Crystal  Symmetry  Theory  Result
intermetallic Mg2Pd5HgTl2  #166  DFT (r2SCAN)  unit cell volume (hexagonal axes, Z = 3) 520.2 Å³
nickel telluride (NiTe)  #160  DFT (r2SCAN)  cell volume V (hexagonal axes) 344.2 Å³; number of formula units Z 9; volume per atom 19.12 Å³
Ag2CdS2  P21/c  vdW-DF  volume of the unit cell 227.1 Å³; number of atoms in the cell 10
SrPd  P21/m  DFT (r2SCAN)  cell volume V (Z = 2) 109.1 Å³
Li5TlO4  P2/m  DFT-PBEsol  volume of the conventional unit cell 96.97 Å³; number of formula units Z 1
intermetallic ZrNb2Cd  #131  r²SCAN+D3(BJ)-ATM  cell volume 154.7 Å³; number of formula units Z 2
barium cerium nitride (BaCeN2)  #194  DFT (r2SCAN)  cell volume V 147.5 Å³; number of formula units Z 2
intermetallic Hf2WGa3  #166  DFT (r2SCAN)  conventional cell volume (hexagonal axes) 306.3 Å³; number of atoms in the cell 18
thorium tungsten germanide (ThWGe2)  #62  r²SCAN+rVV10  unit-cell volume (Z = 4) 323.5 Å³
scandium cobalt germanide (Sc3CoGe3)  #12  DFT (r2SCAN)  cell volume (Z = 4) 492.2 Å³
WMoSn  I4/mmm  DFT-PBEsol  unit cell volume (Z = 4) 220.5 Å³
B2 ScAg  Pm-3m  CHGNet 0.3.0 (machine-learned potential)  unit cell volume 40.84 Å³; number of atoms in the cell 2
Ca3Lu2O12Si3  #230  DFT (r2SCAN)  unit cell volume 1930 Å³; number of formula units Z 8
2H-Se2W  #194  DFT (LDA)  cell volume 116.8 Å³; number of formula units Z 2; volume per atom 19.47 Å³
intermetallic NiRhAl2  #225  DFT (r2SCAN)  cell volume V (16 atoms) 201.8 Å³; volume per atom 12.61 Å³
Au5BO4  P1  DFT (r2SCAN)  volume of the unit cell (80 atoms) 1207 Å³
intermetallic NbIrCuAl  #131  PET-OMAD-S (machine-learned potential)  volume of the unit cell 115.8 Å³; number of atoms in the cell 8
zirconium nickel phosphide (ZrNiP)  #194  DFT-PBEsol  volume of the unit cell (6 atoms) 86.51 Å³
potassium rhodium germanide (K3RhGe)  #129  DFT (r2SCAN)  unit cell volume 875.2 Å³; number of atoms in the cell 20
rubidium potassium indium iodide (Rb2KInI4)  #10  DFT-PBEsol  unit cell volume (8 atoms) 359.1 Å³
PbGe2SSe2  P3m1  DFT-PBEsol  cell volume (12 atoms) 274.7 Å³
Mg6S4SeTe  #1  DFT-PBEsol  unit cell volume 296.2 Å³; number of atoms in the cell 12
barium iridium rhodium phosphide (BaIrRhP2)  #119  r²SCAN-L  volume of the unit cell 200.1 Å³; number of formula units Z 2
sodium zinc bismuth antimonide (NaZnBiSb)  #139  DFT (r2SCAN)  cell volume (Z = 4) 449.9 Å³; volume per atom 28.12 Å³
AsFeO4  #152  DFT (r2SCAN)  cell volume V (18 atoms) 266.2 Å³
AsAt3  #148  rVV10  volume of the conventional unit cell (hexagonal axes, Z = 6) 971.2 Å³
SrCaOI2  C2/m  r²SCAN+rVV10  volume of the conventional unit cell 591.2 Å³; number of formula units Z 4
calcium tin oxide (Ca3Sn2O7)  #65  rigid-ion Morse (force field)  unit cell volume 322.9 Å³; number of atoms in the cell 24
intermetallic Hf3Zr3PtPd  #146  HSE12s+SOC  volume of the unit cell (hexagonal axes, Z = 3) 480.8 Å³
Sc6Be16Si7  P-6  DFT (r2SCAN)  unit cell volume 368.9 Å³; number of atoms in the cell 29; volume per atom 12.72 Å³
fluorite O2Ti  -  DFT-PBEsol  unit cell volume (Z = 4) 109.6 Å³
CdMg4S2Se3  #119  r²SCAN-L  volume of the conventional unit cell 499.7 Å³; number of formula units Z 2